Computed values

compound & space group & case & theory & result \\
\hline
Ba$_{11}$(CN$_2$)$_2$N$_6$ & Pnn2 & temperature: 900, bands: hse06, carriers: holes, doping: 19 & AMSET without the carriers' screening of phonons (r²SCAN's bands fitted to HSE06's, with spin-orbit coupling) & μ$_h$ (AMSET, 900 K) 0.0 cm²/Vs; AMSET-calculated p-type mobility at 900 K along the axis with the second-highest mobility 0.0 cm²/Vs; Fröhlich scattering fraction for holes in the impurity-free crystal at 900 K 98 %; inverse hole lifetime due to polar phonons in the impurity-free crystal at 900 K 990.4 per ps; hole drift mobility μ computed using AMSET at a carrier density of 10¹⁹ cm⁻³ and 900 K 0.0 cm²/Vs; p-type conductivity at p = 10¹⁹ cm⁻³ and 900 K (AMSET) 1 S/cm \\
Ca$_4$YO(BO$_3$)$_3$ (yttrium calcium oxoborate) & Cm & - & DFT (r2SCAN) & ion-clamped dielectric constant (r²SCAN) 3.02 \\